DFT results

monoclinic Bi5Ti2O12 (#12), (1 1 -1) face, top layer Bi, then 3 O by r2SCAN => tensile surface stress averaged over directions 0.2 N/m
monoclinic Ba3LaIr2O9 (#15), (0 0 1) face, top layer half a plane of BaO, then O by r2SCAN => tensile surface stress averaged over directions -1.6 N/m
rhombohedral Ba6Os2ON6 (#148), (10-11) face, top layer N, then Ba and OsN by r2SCAN => tensile surface stress averaged over directions 0.3 N/m
PrO (Fm-3m), (110) surface, ending in half a plane of PrO over PrO by r2SCAN => tensile surface stress averaged over directions 1.2 N/m